Computed values

Crystal, Space group, System, Theory, Result
C8H8NO9Pr, "P-1, No. 2", -, r2SCAN+rVV10, 2p orbital population per C atom (occupied states) 2.4; mean energy of the filled carbon 2p states measured from the valence band edge -5.63 eV; 2p orbital population per O atom (occupied states) 4.7; mean energy of the filled oxygen 2p states measured from the valence band edge -3.65 eV
H8 K1 N3, "C222_1, No. 20", "(010) surface plane, outermost layer 2 H, subsurface 2 N", r2SCAN+rVV10, surface energy per unit area 0.21 J/m²
Lu1 O3 Sb1, "R3m, No. 160", -, HSE, calculated energy band gap 4.76 eV
CdAl2S4, P-42m, -, N12, lowest ω_opt(Γ) (< 0 if imaginary) 65.89 1/cm; average ε_∞ 4.794; n_∞ (orientational average) 2.189; birefringence n_∥ − n_⊥ relative to the optic axis 0.009